DFT results

According to optB88-vdW, KGeO6I (P312) has a G_H of 30.40 GPa, a polycrystalline Young's modulus (Hill) of 77.51 GPa, a second-order elastic constant C11 of 168.7 GPa, a second-order elastic constant C12 of 77.16 GPa and a second-order elastic constant C13 of 24.53 GPa.
According to MACE-MPA-0 (machine-learned potential), KBa2O6Br (Fm-3m) has a G_H of 36.25 GPa, a polycrystalline Young's modulus (Hill) of 93.15 GPa, a second-order elastic constant C11 of 152.3 GPa, a second-order elastic constant C12 of 32.16 GPa, a second-order elastic constant C44 of 25.52 GPa and a Voigt-Reuss-Hill Poisson ratio ν_VRH of 0.285.
According to r²SCAN, HgMg7S6Se2 (P3m1) has a G_H of 19.38 GPa, a polycrystalline Young's modulus (Hill) of 52.26 GPa, a second-order elastic constant C11 of 85.21 GPa, a second-order elastic constant C12 of 48.30 GPa and a second-order elastic constant C13 of 38.06 GPa.
At the GGA-PBEsol level, ZnHg5S2Te4 (P3m1) (on the lattice of CdHg5S2Te4) shows a G_H of 15.65 GPa, a polycrystalline Young's modulus (Hill) of 41.46 GPa, a second-order elastic constant C11 of 63.61 GPa, a second-order elastic constant C12 of 27.96 GPa, a second-order elastic constant C13 of 24.74 GPa and a second-order elastic constant C33 of 72.80 GPa.